r²SCAN predicts that SrMg2H6 [P4/mmm] (at 4 GPa) has a lowest optical phonon at the zone centre (negative if imaginary) of 176.9 cm⁻¹, a mean electronic relative permittivity of 3.455, a long-wavelength refractive index (mean over directions) of 1.859 and a birefringence (extraordinary less ordinary index) of -0.098. GGA-PBEsol predicts that Pb2CdSnS4 [R-3m] (on the lattice of Pb2CdSnSe4) has a lowest optical phonon at the zone centre (negative if imaginary) of -66.37 cm⁻¹. r²SCAN gives MgNi3S4 [P-43m] (on the lattice of MnNi3S4) a lowest optical phonon at the zone centre (negative if imaginary) of 100.9 cm⁻¹. PET-OMat-S (machine-learned potential) predicts that PdNiGe [P4/nmm] (+0.5% uniaxial strain along [110]) has a lowest optical phonon at the zone centre (negative if imaginary) of 91.75 cm⁻¹. GGA-PBEsol predicts that K4H2O2BrCl [Pm] has a lowest optical phonon at the zone centre (negative if imaginary) of 51.42 cm⁻¹, a mean electronic relative permittivity of 2.502 and a long-wavelength refractive index (mean over directions) of 1.582. HSE predicts that RuRh3Al4 [P4/mmm] has a lowest optical phonon at the zone centre (negative if imaginary) of 98.68 cm⁻¹. GGA-PBEsol predicts that SrNi2F6 [P-31m] has a lowest optical phonon at the zone centre (negative if imaginary) of 102.9 cm⁻¹. PET-OMat-S (machine-learned potential) gives AlB4N4P [R3m] (+2.4% shear strain between [11-20] and [1-100]) a lowest optical phonon at the zone centre (negative if imaginary) of 151.6 cm⁻¹. GGA-PBEsol gives HgCdZn2Se4 [Pmm2] a lowest optical phonon at the zone centre (negative if imaginary) of 22.94 cm⁻¹, a mean lattice thermal conductivity at 300 K of 1.786 W/(m K) and a mean lattice thermal conductivity at 300 K with a single isotope of each element of 1.812 W/(m K). MACE-MPA-0 (machine-learned potential) predicts that TiAlCo4 [F-43m] has a lowest optical phonon at the zone centre (negative if imaginary) of 46.80 cm⁻¹. r²SCAN gives ScAg2InO4 [P-3m1] a lowest optical phonon at the zone centre (negative if imaginary) of 30.29 cm⁻¹, a mean lattice thermal conductivity at 300 K of 18.67 W/(m K), a lattice thermal conductivity along the c axis at 300 K of 21.90 W/(m K) and a mean lattice thermal conductivity at 300 K with a single isotope of each element of 18.75 W/(m K). r²SCAN predicts that silver aluminum telluride [P4_2/m] has a lowest optical phonon at the zone centre (negative if imaginary) of 24.69 cm⁻¹. GGA-PBEsol predicts that Mg4ZnAl [I422] has a lowest optical phonon at the zone centre (negative if imaginary) of 107.7 cm⁻¹, a resistivity from phonons at 300 K (in the basal plane) of 8.421 μΩ cm, a resistivity from phonons at 300 K (along c) of 6.615 μΩ cm, an electron-phonon coupling constant λ of 0.344 and an electrons' mean free path at 300 K of 14.99 nm. MACE-MPA-0 (machine-learned potential) gives silver zinc phosphate [I-4] a lowest optical phonon at the zone centre (negative if imaginary) of 56.16 cm⁻¹. rVV10 gives InGeCrF6 [P3] (on the lattice of InSnCrF6) a lowest optical phonon at the zone centre (negative if imaginary) of 41.95 cm⁻¹. PET-OMat-S (machine-learned potential) predicts that Nb4Co [I4/m] has a lowest optical phonon at the zone centre (negative if imaginary) of 123.7 cm⁻¹.